Calculated properties

r2SCAN run on CaSi on amorphous ZrO2 (remark: a learned potential made the glass; this method failed a lab check: effective work function on HfO₂) finished: effective work function = 3.57 eV
r²SCAN+rVV10 run on C17H12ClNO2 (P-1) finished: nearest neighbours (H–N) = 1.03 Å, nearest neighbours (H–O) = 1.03 Å, nearest neighbours (C–H) = 1.08 Å, nearest neighbours (C–O) = 1.29 Å, nearest neighbours (C–N) = 1.32 Å, nearest neighbours (C–C) = 1.36 Å
r2SCAN run on Ag6Au2Al (C2/m, monoclinic) finished: nearest neighbours (Au–Al) = 2.60 Å, nearest neighbours (Ag–Ag) = 2.76 Å, nearest neighbours (Ag–Al) = 2.78 Å
r²SCAN+U run on RbKPuCl6 (Cc, monoclinic) finished: mean Bader basin volume (Rb) = 29.0 Å³, mean Bader basin volume (K) = 23.5 Å³, mean Bader basin volume (Pu) = 17.9 Å³, mean Bader basin volume (Cl) = 34.5 Å³
GW (G0W0@HSE06) run on ScCa2BiO6 (R3, rhombohedral), +2.25% shear strain between [0001] and [11-20] finished: calculated band gap = 4.67 eV
PBEsol run on Ti3VSi2 (Cmmm, orthorhombic) finished: lowest optical phonon at the zone centre (negative if imaginary) = 177.5 cm⁻¹, electron-phonon coupling constant λ = 0.434, electrons' mean free path at 300 K = 3.147 nm
r2SCAN run on B33 HfNi (Cmcm, orthorhombic), (021)-oriented surface, terminated by Ni over Ni and, on the other side, terminated by Hf over Hf finished: mean surface energy = 2.48 J/m², mean tensile surface stress averaged over directions = 1.0 N/m
HSEsol run on Zr2TiV6Mn3 (Immm, orthorhombic), +1% uniaxial strain along [001] finished: density of states within about 0.4 eV of the Fermi level = 0.738 states/eV per atom
PET-MAD-S 1.6+D3(BJ) (machine-learned potential) run on In4Se3S (R3m, rhombohedral), at 0.5 GPa finished: lowest optical phonon at the zone centre (negative if imaginary) = 21.31 cm⁻¹
rVV10 run on UIr6Ge6 (P6/mmm, hexagonal) (remark: not the ground state) finished: calculated band gap = 0.00 eV
r2SCAN run on SrCaPd2 (P4/mmm, tetragonal) finished: reflectance (450 nm) = 47 %, reflectance (550 nm) = 63 %, reflectance (633 nm) = 68 %, reflectance (650 nm) = 69 %
r²SCAN+rVV10 run on Ca4Mg3H14 (P-62m, hexagonal) finished: volume = 10.8 Å³/atom
r2SCAN run on NaB13C2 (Imma, orthorhombic) finished: mean electron mass = 1.10 m_e
r²SCAN+rVV10 shifted to the HSE06 gap run on KGdMgSe3 (Cmcm, orthorhombic) finished: refractive index at long wavelengths = 2.22, electronic permittivity = 4.92, refractive index at 589 nm = 2.34, birefringence at long wavelengths = 0.112, birefringence at 589 nm = 0.147, Abbe number = 13
r²SCAN+rVV10 run on Na3Sc2TiTe6 (C2/m, monoclinic) finished: calculated least direct gap = 0.67 eV, calculated band gap with spin-orbit coupling = 0.38 eV
LDA run on Bi3O4Br (P4/mmm, tetragonal), neutral missing bromine atom (v_Br), 32-atom cell, from the pure elements (remark: doubtful: it includes the strain energy of another functional's geometry) finished: defect formation energy = 3.54 eV
r2SCAN run on Y3Cu4Sn2Si2 (Immm) finished: electrons per atom (filled shells, Sn 5p) = 3.3, band centre from the Fermi level (filled shells, Sn 5p) = -2.84 eV, electrons per atom (filled shells, Si 3p) = 3.2, band centre from the Fermi level (filled shells, Si 3p) = -3.06 eV
r²SCAN shifted to the HSE06 gap run on AgPaVS4 (Imma, orthorhombic) finished: refractive index at 589 nm (along a) = 3.15, refractive index at 589 nm (along b) = 3.25, refractive index at 589 nm (along c) = 3.56
r2SCAN run on YMg5Rh (Cmcm, orthorhombic), (010)-oriented surface, terminated by a half-occupied layer of Mg over 2 Mg and Y finished: work function = 3.36 eV
r2SCAN run on NaZnP (P4/nmm, tetragonal), at 300 K finished: cubic forces at classical thermal displacements percent of harmonic = 22, four phonon percent of heat carrying phonons scattering = 8, tunnelling percent of conductivity = 5
HISS run on ScSb5Se6Te3 (Cm) finished: calculated smallest direct gap = 1.105 eV, hole mass (harmonic mean over directions) = 0.277 m_e
r²SCAN+rVV10 run on alpha-PbO (P4/nmm), at 600 K finished: lattice thermal conductivity = 3.4 W/(m K), isotopically pure lattice thermal conductivity = 3.4 W/(m K), lattice thermal conductivity in 100 nm grains = 2.9 W/(m K), lattice thermal diffusivity = 1.7 mm²/s, isochoric heat capacity = 2.02 MJ/(m³ K), heat capacity weighted anharmonic linewidth percent of frequency = 7.2
r2SCAN run on Mg2PdAl6 (P-3m1, trigonal) finished: interband ε2 (0.5 eV) = 86, interband ε2 (0.75 eV) = 67, interband ε2 (1 eV) = 63, interband ε2 (1.25 eV) = 44, interband ε2 (1.5 eV) = 40, interband ε2 (2 eV) = 28
HSE06 run on ZrNbC2 (P-3m1) finished: elastic constant C33 = 541.0 GPa, elastic constant C44 = 229.1 GPa, Poisson's ratio (Hill average) = 0.197, longitudinal speed of sound in a polycrystal = 8.851 km/s, transverse speed of sound in a polycrystal = 5.440 km/s, elastic Debye temperature = 782.7 K
PBEsol run on CoPd5 (R32, rhombohedral), -2% biaxial strain in the (0001) plane finished: volume = 13.8 Å³/atom
r2SCAN run on MgPd2Au8 (Immm, orthorhombic) finished: permittivity at 633 nm (ε1) = -6.3, permittivity at 633 nm (ε2) = 13
r2SCAN run on high-temperature La2WO6 finished: mean electron mass = 1.80 m_e
r2SCAN run on Au2AgAl (P4/mmm, tetragonal), (100)-oriented surface, terminated by a half-occupied layer of Au over AgAl finished: outer atoms move out from slab middle (Au) = -0.04 Å
PET-OMAD-S (machine-learned potential) run on GaB2NSb2 (P3m1, trigonal) finished: lowest optical phonon at the zone centre (negative if imaginary) = 61.07 cm⁻¹
r2SCAN run on Sc3Pd2Zn7 (R-3m) finished: reflectance (450 nm) = 42 %, reflectance (550 nm) = 44 %, reflectance (633 nm) = 57 %, reflectance (650 nm) = 61 %
r2SCAN run on CsClO3 (R3m) finished: calculated band gap = 5.79 eV
r2SCAN run on Ni2TiAl (Fm-3m, cubic) finished: interband ε2 (3 eV) = 22, interband ε2 (5 eV) = 6.1